(100) tetragonal hafnium(IV) oxide surface, 8.9 Å film by HSE06@PBE -> calculated band gap 4.88 eV; vs experiment: bulk HfO2 (amorphous): band gap 5.7 eV (electron energy loss spectroscopy)
tetragonal BaBiSe₂Br [I4mm] by DFT (PBEsol) -> calculated band gap 0.00 eV
monoclinic Sc₂In₂Al₃GaN₈ [C2/m] by DFT (PBEsol) -> calculated band gap 1.97 eV
monoclinic Li₃AlS₃ [P2₁] by hybrid DFT (HSE06) -> calculated band gap 4.97 eV
tetragonal KH₄F₅ [I-42m] by hybrid DFT (HSE06) -> calculated band gap 9.87 eV
cubic strontium difluoride [Fm-3m], -2.4% biaxial strain in the (001) plane, other dimensions held by DFT (LDA) -> calculated band gap 7.10 eV
tetragonal hafnium titanate [I-4m2], 1 + 1 superlattice by DFT (r2SCAN) -> calculated band gap 2.68 eV; vs experiment: HfTiO4 (orthorhombic, Pbcn): optical gap 3.42 eV (film, as deposited, indirect allowed transition, XPS Hf:Ti 0.48:0.52, optical absorption)
monoclinic magnesium dithiocyanate [C2/m] by hybrid DFT (HSE06) -> calculated band gap 5.03 eV